| Compound | Space group | Theory | Result |
|---|---|---|---|
| neodymium cobalt boride NdCo2B2 | I4/mmm | r²SCAN | elastic constant C11 325 GPa; elastic constant C12 100 GPa; elastic constant C13 83.8 GPa; elastic constant C33 207 GPa; elastic constant C44 83.9 GPa; elastic constant C66 145 GPa |
| ScHf3Pt4 intermetallic | Pm | r²SCAN | elastic constant C11 235 GPa; elastic constant C12 168 GPa; elastic constant C13 149 GPa; elastic constant C22 257 GPa; elastic constant C23 139 GPa; elastic constant C33 181 GPa |
| ordered Mg0.75Zn0.25O | Pmmm | r²SCAN | elastic constant C11 344 GPa; elastic constant C12 110 GPa; elastic constant C13 64.1 GPa; elastic constant C22 297 GPa; elastic constant C23 112 GPa; elastic constant C33 342 GPa |
| CaLa3In4 intermetallic | P4/mmm | r²SCAN | elastic constant C11 57.3 GPa; elastic constant C12 39.4 GPa; elastic constant C13 44.0 GPa; elastic constant C33 59.8 GPa; elastic constant C44 37.5 GPa; elastic constant C66 41.8 GPa |